Computed values

At the r²SCAN level, ZrAuGa [P-6m2] shows a resistivity rise at 300 K of 0.35 % per K, a resistivity at 77 K of 10 μΩ cm, a resistivity of 8nm wire along best of three axes at 300 K of 100 μΩ cm, a current weighted mean free path at 300 K of 15 nm, a Drude lifetime at 300 K of 18 fs and an electronic thermal conductivity by Wiedemann Franz at 300 K of 13 W/(m K).

At the r²SCAN level, NiAs-type CuSn shows a resistivity rise at 300 K of 0.35 % per K, a resistivity at 77 K of 1.2 μΩ cm, a resistivity of 8nm wire along best of three axes at 300 K of 17 μΩ cm, a current weighted mean free path at 300 K of 16 nm, a Drude lifetime at 300 K of 12 fs and an electronic thermal conductivity by Wiedemann Franz at 300 K of 120 W/(m K).

At the r²SCAN level, RhPtSb2 [P-3m1] shows a resistivity rise at 300 K of 0.34 % per K, a resistivity at 77 K of 4.4 μΩ cm, a resistivity of 8nm wire along best of three axes at 300 K of 31 μΩ cm, a current weighted mean free path at 300 K of 5.5 nm, a Drude lifetime at 300 K of 5.9 fs and an electronic thermal conductivity by Wiedemann Franz at 300 K of 35 W/(m K).

According to r²SCAN, tetragonal MgAl2 [I41/amd, No. 141] has a resistivity rise at 300 K of 0.38 % per K, a resistivity at 77 K of 0.65 μΩ cm, a resistivity of 8nm wire along best of three axes at 300 K of 14 μΩ cm, a current weighted mean free path at 300 K of 14 nm, a Drude lifetime at 300 K of 11 fs and an electronic thermal conductivity by Wiedemann Franz at 300 K of 130 W/(m K).

At the r²SCAN level, L12 HfAl3 [Pm-3m] shows a resistivity rise at 300 K of 0.39 % per K, a resistivity at 77 K of 0.99 μΩ cm, a resistivity of 8nm wire along best of three axes at 300 K of 19 μΩ cm, a current weighted mean free path at 300 K of 11 nm, a Drude lifetime at 300 K of 11 fs and an electronic thermal conductivity by Wiedemann Franz at 300 K of 89 W/(m K).

According to r²SCAN, Cu3AsSe4 [P-43m] has a resistivity rise at 300 K of 0.35 % per K, a resistivity at 77 K of 8.9 μΩ cm, a resistivity of 8nm wire along best of three axes at 300 K of 85 μΩ cm, a current weighted mean free path at 300 K of 6.1 nm, a Drude lifetime at 300 K of 13 fs and an electronic thermal conductivity by Wiedemann Franz at 300 K of 16 W/(m K).

At the r²SCAN level, rhombohedral Ti4C3N [R-3m, No. 166] shows a resistivity rise at 300 K of 0.52 % per K, a resistivity at 77 K of 0.58 μΩ cm, a resistivity of 8nm wire along best of three axes at 300 K of 30 μΩ cm, a current weighted mean free path at 300 K of 13 nm, a Drude lifetime at 300 K of 18 fs and an electronic thermal conductivity by Wiedemann Franz at 300 K of 53 W/(m K).

At the r²SCAN level, tetragonal Ta2Co [I4/mcm, No. 140] shows a resistivity rise at 300 K of 0.36 % per K, a resistivity at 77 K of 8.0 μΩ cm, a resistivity of 8nm wire along best of three axes at 300 K of 59 μΩ cm, a current weighted mean free path at 300 K of 2.8 nm, a Drude lifetime at 300 K of 7.5 fs and an electronic thermal conductivity by Wiedemann Franz at 300 K of 15 W/(m K).

At the r²SCAN level, orthorhombic TmNiGe3 [Cmmm, No. 65] shows a resistivity rise at 300 K of 0.35 % per K, a resistivity at 77 K of 5.7 μΩ cm, a resistivity of 8nm wire along best of three axes at 300 K of 36 μΩ cm, a current weighted mean free path at 300 K of 7.6 nm, a Drude lifetime at 300 K of 8.9 fs and an electronic thermal conductivity by Wiedemann Franz at 300 K of 24 W/(m K).

At the r²SCAN level, tetragonal Pd5InS [P4/mmm, No. 123] shows a resistivity rise at 300 K of 0.36 % per K, a resistivity at 77 K of 6.5 μΩ cm, a resistivity of 8nm wire along best of three axes at 300 K of 50 μΩ cm, a current weighted mean free path at 300 K of 6.0 nm, a Drude lifetime at 300 K of 12 fs and an electronic thermal conductivity by Wiedemann Franz at 300 K of 18 W/(m K).

At the PBEsol with spin–orbit coupling level, tetragonal Mg2Pt5B [I4mm, No. 107] shows a resistivity rise at 300 K of 0.36 % per K, a resistivity at 77 K of 3.3 μΩ cm, a resistivity of 8nm wire along best of three axes at 300 K of 29 μΩ cm, a current weighted mean free path at 300 K of 11 nm, a Drude lifetime at 300 K of 19 fs and an electronic thermal conductivity by Wiedemann Franz at 300 K of 42 W/(m K).